First-principles data

According to r2SCAN meta-GGA, BaSrO$_4$ (Pmmm) ((1,1) superlattice) (remark: doubtful) has an average electron effective mass of 0.74 mₑ.
At the r2SCAN meta-GGA level, SrLaCuS$_3$ (Pnma) shows an average electron effective mass of 0.98 mₑ.
According to r2SCAN meta-GGA, YSc3S6 (P21/m) has an average electron effective mass of 0.89 mₑ.
At the r2SCAN meta-GGA level, Cs$_3$Cd$_2$SnF$_9$ (P$\bar{3}$m1) shows an average electron effective mass of 0.53 mₑ.
According to HISS+SOC, K$_2$SnHfSe$_4$ (P2/m) (remark: doubtful) has an average electron effective mass of 0.54 mₑ.
At the r²SCAN+rVV10 level, NaLiSnAs$_2$ (C2/m) shows an average electron effective mass of 0.09 mₑ.
According to r2SCAN meta-GGA, SrPbW$_2$O$_8$ (I$\bar{4}$) (remark: doubtful: two programs disagree under PBEsol) has an average electron effective mass of 1.46 mₑ.
At the DFT-LDA level, CsKCAs2 (C2/m) (2 + 2 superlattice) (remark: doubtful) shows an average electron effective mass of 1.23 mₑ.
According to r²SCAN+rVV10, CsLiTeBr$_6$ (P312) has an average electron effective mass of 3.10 mₑ.
According to r2SCAN meta-GGA, SrMn$_2$S$_4$ (Fdd2) has an average electron effective mass of 0.54 mₑ.
At the r2SCAN meta-GGA level, Ca3SnPb2Se6 (C2/m) shows an average electron effective mass of 0.13 mₑ.
At the r²SCAN+rVV10 level, SnGeS$_2$ (P2$_1$/m) shows an average electron effective mass of 0.43 mₑ.
At the TASK level, CsGeSbBr$_6$ (P312) shows an average electron effective mass of 1.14 mₑ.
At the r²SCAN+U level, MnInF$_6$ (P$\bar{1}$) shows an average electron effective mass of 5.20 mₑ.
At the WC level, ZnSiN2 (I-42d) shows an average electron effective mass of 0.35 mₑ.
At the r²SCAN+rVV10 level, HgGa$_2$Po$_4$ (I$\bar{4}$) shows an average electron effective mass of 0.03 mₑ.